First-principles data

* BaSrZrSnO6 (F-43m, #216): r2SCAN G-modulus 98.6 GPa, Young's modulus (Y) 247 GPa, Poisson ratio (ν) 0.25, theoretical density 6.24 g/cm3, bulk modulus −V(∂P/∂V) 165 GPa, universal elastic anisotropy index 0.05
* La2PtO4 (Cmce, #64): r2SCAN G-modulus 30 GPa, Young's modulus (Y) 85 GPa
* AgO (P4_2/m, #84): r2SCAN G-modulus 16 GPa, Young's modulus (Y) 46 GPa
* Nb2MoTe6 (C2/m, #12): r2SCAN+rVV10 G-modulus 21.4 GPa, Young's modulus (Y) 54.1 GPa, Poisson ratio (ν) 0.26, theoretical density 7.18 g/cm3, bulk modulus −V(∂P/∂V) 33.4 GPa, universal elastic anisotropy index 2.6
* SrLa4Al4TiO15 (Cmmm, #65): r2SCAN G-modulus 136 GPa, Young's modulus (Y) 335 GPa, Poisson ratio (ν) 0.23, theoretical density 6.23 g/cm3, bulk modulus −V(∂P/∂V) 206 GPa, universal elastic anisotropy index 0.16
* CdZn2Sn3N6 (I-42d): r2SCAN+rVV10 G-modulus 60 GPa, Young's modulus (Y) 158 GPa
* NbFeB2 (Amm2, #38): PBEsol G-modulus 156 GPa, Young's modulus (Y) 393 GPa
* Zr2TiNbN (P4/mmm, #123): r2SCAN G-modulus 86.4 GPa, Young's modulus (Y) 220 GPa, Poisson ratio (ν) 0.28, theoretical density 6.63 g/cm3, bulk modulus −V(∂P/∂V) 163 GPa, universal elastic anisotropy index 0.03
* Ta2Pd (Fmmm, #69): r2SCAN G-modulus 65 GPa, Young's modulus (Y) 176 GPa
* MgZr2Ag (P4/mmm, #123): r2SCAN G-modulus 30 GPa, Young's modulus (Y) 79 GPa
* Pr2SnS5 (Pbam, #55): r2SCAN G-modulus 34.4 GPa, Young's modulus (Y) 89.3 GPa, Poisson ratio (ν) 0.30, theoretical density 5.19 g/cm3, bulk modulus −V(∂P/∂V) 70.2 GPa, universal elastic anisotropy index 1.2 [measured: density 5.382 g/cm³ (orthorhombic, from X-ray cell)]
* Y3SbO7 (P-1, #2): r2SCAN G-modulus 86.5 GPa, Young's modulus (Y) 220 GPa, Poisson ratio (ν) 0.27, theoretical density 5.70 g/cm3, bulk modulus −V(∂P/∂V) 160 GPa, universal elastic anisotropy index 0.13
* LiCaO (P4/nmm, #129): r2SCAN G-modulus 39 GPa, Young's modulus (Y) 96 GPa
* Ti5Fe4Ru (P4/mmm, #123): r2SCAN G-modulus 115 GPa, Young's modulus (Y) 293 GPa, Poisson ratio (ν) 0.27, theoretical density 7.17 g/cm3, bulk modulus −V(∂P/∂V) 210 GPa, universal elastic anisotropy index 0.42
* ScFePt2 (P4/mmm, #123): r2SCAN G-modulus 74.7 GPa, Young's modulus (Y) 196 GPa, Poisson ratio (ν) 0.31, theoretical density 13.3 g/cm3, bulk modulus −V(∂P/∂V) 176 GPa, universal elastic anisotropy index 0.25
* Ge3TeSe2 (P2_1/m, #11): r2SCAN+rVV10 G-modulus 15.9 GPa, Young's modulus (Y) 40.3 GPa, Poisson ratio (ν) 0.27, theoretical density 5.62 g/cm3, bulk modulus −V(∂P/∂V) 26.7 GPa, universal elastic anisotropy index 2.6
* SmZnPO (R-3m): r2SCAN G-modulus 59.7 GPa, Young's modulus (Y) 151 GPa, Poisson ratio (ν) 0.27, theoretical density 6.34 g/cm3, bulk modulus −V(∂P/∂V) 107 GPa, universal elastic anisotropy index 0.09
* CaMg2F6 (C2/m, #12): r2SCAN G-modulus 35 GPa, Young's modulus (Y) 90 GPa
* BaYPt4 (F-43m, #216): r2SCAN G-modulus 46 GPa, Young's modulus (Y) 125 GPa
* Zn2AuGaTe4 (I-42m, #121): r2SCAN+rVV10 G-modulus 23.1 GPa, Young's modulus (Y) 60.7 GPa, Poisson ratio (ν) 0.32, theoretical density 6.55 g/cm3, bulk modulus −V(∂P/∂V) 54.7 GPa, universal elastic anisotropy index 0.75
* Pt2AuSn6 (P-31m): r2SCAN G-modulus 14.5 GPa, Young's modulus (Y) 41.0 GPa, Poisson ratio (ν) 0.41, theoretical density 9.59 g/cm3, bulk modulus −V(∂P/∂V) 79.4 GPa, universal elastic anisotropy index 6.8
* Mn3GeN (Cmcm, #63): r2SCAN G-modulus 61 GPa, Young's modulus (Y) 146 GPa